Calculated properties

With r2SCAN, we obtain for Sr2InSn2 (C2/m) a mean Bader charge (Sr) of 1.34 e, a mean Bader charge (In) of -0.32 e and a mean Bader charge (Sn) of -1.18 e.

Calculations on SrCdP4O12 (P21/c) with r2SCAN yield a mean Bader charge (Sr) of 1.73 e, a mean Bader charge (Cd) of 1.49 e, a mean Bader charge (P) of 3.88 e and a mean Bader charge (O) of -1.56 e.

Calculations on ZnGeTeO$_6$ (P$\bar{3}$1c) with r2SCAN yield a mean Bader charge (Zn) of 1.47 e, a mean Bader charge (Ge) of 2.54 e, a mean Bader charge (Te) of 3.44 e and a mean Bader charge (O) of -1.24 e.

With r2SCAN, we obtain for Sc$_4$V$_2$Al$_3$C$_3$ (C2/c) a mean Bader charge (Sc) of 1.56 e, a mean Bader charge (V) of 1.16 e, a mean Bader charge (Al) of -0.88 e and a mean Bader charge (C) of -1.98 e.